DFT-r2SCAN run on Mn0.5Sc0.5S in Fm-3m, cubic, substitutionally disordered alloy finished: mixing energy = 24.0 meV/atom, interaction parameter = 0.192 eV per shared site, density = 3.90 g/cm³, volume above Vegard's law = 0.1 %
DFT-r2SCAN run on ScCuS2 in P3m1, trigonal finished: percent change of axes for 1 percent of volume (a) = 0.33, percent change of axes for 1 percent of volume (c) = 0.34
r2SCAN+rVV10 run on NaTl2U3Se8 in R3m finished: states at the Fermi level per eV per atom of its element (Tl 6s) = 0.006, states at the Fermi level per eV per atom of its element (Tl 6p) = 0.007, states at the Fermi level per eV per atom of its element (U 6d) = 0.044, states at the Fermi level per eV per atom of its element (U 5f) = 0.50, states at the Fermi level per eV per atom of its element (Se 4p) = 0.022
DFT-HSE06 run on TbNi(SO4)(OH)3 in P212121 (remark: 4f levels left out) finished: theoretical least direct gap = 5.89 eV
DFT-r2SCAN run on InTaTiC in P-3m1, trigonal finished: quadrupole coupling size (Ta) = 720 MHz, highest NQR line (Ta) = 154 MHz, field gradient Vzz (In) = -21.6 ×10²¹ V/m², field gradient's asymmetry (In) = 0.00, quadrupole coupling size (In) = 402 MHz, highest NQR line (In) = 67.1 MHz
r2SCAN+rVV10 run on rhombohedral BiI3 finished: mean phonon frequency (Bi) = 75 cm-1, mean phonon frequency (I) = 72 cm-1
DFT-r2SCAN run on Co3LaSiB in P6/mmm, hexagonal finished: field gradient Vzz (B) = -0.05 ×10²¹ V/m², field gradient's asymmetry (B) = 0.00, quadrupole coupling size (B) = 0.051 MHz, highest NQR line (B) = 0.025 MHz
DFT-HSE06 run on LiTl2V3F12 in R-3m finished: theoretical least direct gap = 3.10 eV, theoretical band gap with spin-orbit coupling = 3.10 eV
DFT-HSE06 run on GaScMg in F-43m, cubic, (110) surface, 6.8 Å thick finished: theoretical band gap = 0.18 eV
DFT-r2SCAN run on Pb3O4 in Pbam, orthorhombic finished: shear modulus = 24.2 GPa, Young's modulus = 61.2 GPa, Poisson ratio = 0.27, density = 9.55 g/cm³, hydrostatic bulk modulus = 38.8 GPa, universal anisotropy index = 1.7; vs expt.: Pb3O4 (minium, P42/mbc): density 9100 kg/m³
RPBE run on Mo3Ti3B4 in Amm2, orthorhombic, (100) surface, slab: large finished: adsorption energy of O by RPBE = -2.491 eV
r2SCAN+U run on Mn3NbO8 in Cc finished: energy above hull = 82 meV/atom, density = 4.76 g/cm³